Simulation summary

According to r2SCAN, Cr4SnSe8 (#166) has a N(EF) with SOC of 0.38 per eV per atom. According to r2SCAN, Y2Al3Sn (#25) has a N(EF) with SOC of 0.39 per eV per atom. According to r2SCAN, YbAgAuSi2 (#119) has a N(EF) with SOC of 0.72 per eV per atom. According to r2SCAN, HfTiNbSn (P4mm) has a N(EF) with SOC of 0.64 per eV per atom. According to r2SCAN, MnAuAl (#194) has a N(EF) with SOC of 0.27 per eV per atom. At the r2SCAN level, YTi2Sn (#63) shows a N(EF) with SOC of 0.46 per eV per atom. According to r2SCAN, ZrTa2C2 (#71) has a N(EF) with SOC of 0.29 per eV per atom and a spin-orbit-corrected cohesive energy E_coh of 7.94 eV per atom. At the r2SCAN level, TaNiAs (#62) shows a N(EF) with SOC of 0.10 per eV per atom. According to r2SCAN+rVV10, Ba5PtSb2 (#62) has a N(EF) with SOC of 0.43 per eV per atom. According to r2SCAN+rVV10, Ba3Pt2Bi4 (#12) has a N(EF) with SOC of 0.20 per eV per atom. At the r2SCAN level, TlNiCrS3 (P21/m) shows a N(EF) with SOC of 0.22 per eV per atom. At the r2SCAN level, La2IrPdAs2O2 (P-4m2) shows a N(EF) with SOC of 0.41 per eV per atom.